formula; space group; theory; remark; result
Hf2NiAsP; P6_3/mmc; r²SCAN; -; "conventional cell volume (10 atoms) 163.1 Å³; volume per atom 16.31 Å³"
LiCoP3O9; P2_1; r²SCAN+U; -; "unit cell volume 622.2 Å³; number of formula units Z 4"
ZnInGaTeS3; P2/m; r²SCAN+rVV10; -; "volume of the conventional unit cell (Z = 2) 335.7 Å³; volume per atom 23.98 Å³"
Co6In2CN; Fm-3m; PET-OMat-S (machine-learned potential); -; "unit-cell volume 453.3 Å³; number of atoms in the cell 40"
Al4SiO8; C2/m; MACE-MPA-0 (machine-learned potential); -; "volume of the conventional unit cell (26 atoms) 254.8 Å³; volume per atom 9.802 Å³"
IrCuSi2; P-6m2; r²SCAN; -; volume of the unit cell (4 atoms) 58.76 Å³
Ca2Co2AgAuGe4; C222; PET-OMat-S (machine-learned potential); not the ground state; "unit cell volume (Z = 2) 376.1 Å³; volume per atom 18.81 Å³"
Sc4In2O9; P-3c1; r²SCAN; -; "unit-cell volume 360.9 Å³; number of atoms in the cell 30"
Pd2RuIrGe2; P-6m2; PBEsol; -; "cell volume V 85.75 Å³; number of atoms in the cell 6"
Zr4In2C3; P-3m1; r²SCAN+rVV10; -; "conventional cell volume 150.3 Å³; number of formula units Z 1"
vanadium monoxide (VO); P-62m; HSE06; -; unit cell volume (Z = 3) 63.36 Å³
Cd2V2O7; C2/m; PET-OMat-S (machine-learned potential); -; "volume of the conventional unit cell (22 atoms) 327.5 Å³; volume per atom 14.89 Å³"
Zn6Te5S; Cm; rVV10; -; "unit cell volume (24 atoms) 665.3 Å³; volume per atom 27.72 Å³"
TiCoAl2; Fm-3m; PW91; -; "cell volume V 222.8 Å³; number of formula units Z 4"
YCrTiO6; Cc; r²SCAN+U; -; "unit cell volume 421.6 Å³; number of atoms in the cell 36"
Ni7Pt5; C2/m; r²SCAN; -; "conventional cell volume 308.6 Å³; number of atoms in the cell 24"